| crystal | symmetry | theory | remark | result | measured |
|---|---|---|---|---|---|
| Fe$_2$OCl$_2$ | Fddd | r2SCAN+U | - | distance to the convex hull 15 meV per atom; ρ$_{calc}$ 3.88 g/cm3 | - |
| CsLiSiAs$_2$ | Cmme | r2SCAN+rVV10 | - | distance to the convex hull 56 meV per atom; energy of cohesion 3.20 eV atom⁻¹; ρ$_{calc}$ 3.73 g/cm3 | - |
| BaCa2CdBr8 | P2/m | r2SCAN+rVV10 | - | distance to the convex hull 69 meV per atom; energy of cohesion 3.63 eV atom⁻¹; ρ$_{calc}$ 3.99 g/cm3 | - |
| SnGeF$_6$ | C2/c | r2SCAN | - | distance to the convex hull 0.0 meV per atom; energy of cohesion 4.14 eV atom⁻¹; ρ$_{calc}$ 4.61 g/cm3; ΔH$_f$ (incl. SOC) -2.578 eV atom⁻¹ | - |
| C$_{13}$H$_9$FN$_2$O$_4$ | P2$_1$ | r2SCAN+rVV10 | - | distance to the convex hull 237 meV per atom; energy of cohesion 5.30 eV atom⁻¹; ρ$_{calc}$ 1.67 g/cm3 | - |
| Li$_3$Ni$_4$O$_8$ | C2/m | r2SCAN+U | - | distance to the convex hull 18 meV per atom; ρ$_{calc}$ 4.80 g/cm3 | - |
| ZrP2S7 | Fddd | r2SCAN+rVV10 | - | distance to the convex hull 0.0 meV per atom; energy of cohesion 4.20 eV atom⁻¹; ρ$_{calc}$ 2.62 g/cm3 | - |
| CuC$_{10}$N$_2$H$_8$Cl$_4$ | P$\bar{1}$ | r2SCAN+rVV10 | - | distance to the convex hull 285 meV per atom; energy of cohesion 4.74 eV atom⁻¹; ρ$_{calc}$ 1.95 g/cm3 | - |
| RbCuUSe$_3$ | Cmcm | r2SCAN+rVV10 | - | distance to the convex hull 0.0 meV per atom; energy of cohesion 4.50 eV atom⁻¹; ρ$_{calc}$ 6.33 g/cm3; ΔH$_f$ (incl. SOC) -1.320 eV atom⁻¹ | - |
| SmTbO$_2$Se | P3m1 | r2SCAN | 4f levels left out | distance to the convex hull 4 meV per atom; ρ$_{calc}$ 7.72 g/cm3 | - |
| Cs$_2$CoS$_2$ | Ibam | r2SCAN+rVV10 | - | distance to the convex hull 0.0 meV per atom; energy of cohesion 3.61 eV atom⁻¹; ρ$_{calc}$ 4.21 g/cm3 | - |
| samarium sesquitelluride | Pnma | r2SCAN+rVV10 | 4f levels left out | distance to the convex hull 0.0 meV per atom; ρ$_{calc}$ 7.23 g/cm3; ΔH$_f$ (incl. SOC) -1.703 eV atom⁻¹ | density = 7.31 g/cm³ (orthorhombic) |
| LiAuBr$_2$ | R$\bar{3}$m | r2SCAN+rVV10 | - | distance to the convex hull 85 meV per atom; energy of cohesion 2.95 eV atom⁻¹; ρ$_{calc}$ 6.01 g/cm3; ΔH$_f$ (incl. SOC) -0.833 eV atom⁻¹ | - |
| Tl2Cu2Hf3Se8 | C2/m | r2SCAN+rVV10 | - | distance to the convex hull 0.0 meV per atom; energy of cohesion 4.75 eV atom⁻¹; ρ$_{calc}$ 7.86 g/cm3; ΔH$_f$ (incl. SOC) -1.087 eV atom⁻¹ | - |
| UBr2Cl | Cmcm | r2SCAN+rVV10 | - | distance to the convex hull 10 meV per atom; energy of cohesion 4.53 eV atom⁻¹; ρ$_{calc}$ 6.23 g/cm3; ΔH$_f$ (incl. SOC) -1.915 eV atom⁻¹ | UBr2Cl (phase not stated): formation enthalpy = -191.9 kcal/mol, or -2.08 eV/atom (298 K, relative to gaseous Br2 or I2, inferred from tabulated entropies) |
| Na2Li2SrBi2 | R-3m | r2SCAN+rVV10 | - | distance to the convex hull 9 meV per atom; energy of cohesion 2.53 eV atom⁻¹; ρ$_{calc}$ 4.85 g/cm3; ΔH$_f$ (incl. SOC) -0.719 eV atom⁻¹ | - |